Calculated properties

With r²SCAN+rVV10, we obtain for R-3m CuAlO2(01-12) covered by P63/mmc Ti(10-10) a shortest distance across of 1.93 Å and an interface dipole of 0.380 eV.

With r2SCAN meta-GGA, we obtain for TmNi3Ga2 (P6/mmm) a reflectance (450 nm) of 44 %, a reflectance (550 nm) of 61 %, a reflectance (633 nm) of 64 % and a reflectance (650 nm) of 62 %.

Calculations on Sr3CdPtO6 (R-3c) with r2SCAN meta-GGA yield a mean on site force constant (Sr) of 116 N/m, a mean on site force constant (Cd) of 150 N/m, a mean on site force constant (Pt) of 677 N/m and a mean on site force constant (O) of 160 N/m.

With r²SCAN+rVV10 shifted to the HSE06 gap, we obtain for triclinic CuC4NH3I (P-1, No. 2) a computed onset above band gap of 0.16 eV, an onset of direct absorption at 10 per μm of 2.39 eV, a direct absorption at 589 nm of 1.9 per μm and an efficiency of an ideal solar cell 0.5 μm thick by direct absorption of 20.2 %.